Calculations on BiRhTeO6 in No. 163 with DFT (r2SCAN) yield an elastic stiffness C11 of 279 GPa, an elastic stiffness C12 of 141 GPa, an elastic stiffness C13 of 109 GPa, an elastic stiffness C33 of 170 GPa, an elastic stiffness C44 of 75.7 GPa and an elastic stiffness C15 of 15.1 GPa.

Calculations on AgAu4 in No. 71 with DFT (r2SCAN) yield an elastic stiffness C44 of 32.3 GPa, an elastic stiffness C55 of 13.2 GPa and an elastic stiffness C66 of 32.6 GPa.

Calculations on Ca2Pt2Zn3 in No. 12 with DFT (r2SCAN) yield an elastic stiffness C11 of 82.8 GPa, an elastic stiffness C12 of 47.0 GPa, an elastic stiffness C13 of 39.8 GPa, an elastic stiffness C22 of 140 GPa, an elastic stiffness C23 of 87.7 GPa and an elastic stiffness C33 of 99.7 GPa.

Calculations on Ta5Sn in No. 65 with DFT (r2SCAN) yield an elastic stiffness C11 of 302 GPa, an elastic stiffness C12 of 122 GPa, an elastic stiffness C13 of 149 GPa, an elastic stiffness C22 of 314 GPa, an elastic stiffness C23 of 163 GPa and an elastic stiffness C33 of 260 GPa.

With r2SCAN+rVV10, we obtain for KNdSiS4 in No. 4 an elastic stiffness C46 of -0.8 GPa.

With r2SCAN+U, we obtain for MgFeTi4O10 in No. 38 an elastic stiffness C11 of 277 GPa, an elastic stiffness C12 of 117 GPa, an elastic stiffness C13 of 102 GPa, an elastic stiffness C22 of 319 GPa, an elastic stiffness C23 of 158 GPa and an elastic stiffness C33 of 290 GPa.

With DFT (r2SCAN), we obtain for La2GdO3 in P-3m1 an elastic stiffness C11 of 227 GPa, an elastic stiffness C12 of 73.3 GPa, an elastic stiffness C13 of 106 GPa, an elastic stiffness C33 of 190 GPa, an elastic stiffness C44 of 90.5 GPa and an elastic stiffness C14 of 20.1 GPa.

Calculations on Ba2Mg3Au2 in No. 12 with DFT (r2SCAN) yield an elastic stiffness C46 of 2.2 GPa.

Calculations on Lu6UO12 in R-3 with DFT (r2SCAN) yield an elastic stiffness C11 of 242 GPa, an elastic stiffness C12 of 135 GPa, an elastic stiffness C13 of 93.8 GPa, an elastic stiffness C33 of 264 GPa, an elastic stiffness C44 of 71.8 GPa and an elastic stiffness C14 of -20.4 GPa.

With r2SCAN+rVV10, we obtain for C13H14O5 in No. 4 an elastic stiffness C46 of -3.6 GPa.

Calculations on Pb2TmSbO6 in No. 15 with DFT (r2SCAN) yield an elastic stiffness C11 of 205 GPa, an elastic stiffness C12 of 66.6 GPa, an elastic stiffness C13 of 107 GPa, an elastic stiffness C22 of 190 GPa, an elastic stiffness C23 of 97.2 GPa and an elastic stiffness C33 of 238 GPa.

With r2SCAN+rVV10, we obtain for KAs4O6I in No. 191 an elastic stiffness C11 of 164 GPa, an elastic stiffness C12 of 58.7 GPa, an elastic stiffness C13 of 12.0 GPa, an elastic stiffness C33 of 34.6 GPa and an elastic stiffness C44 of 5.3 GPa.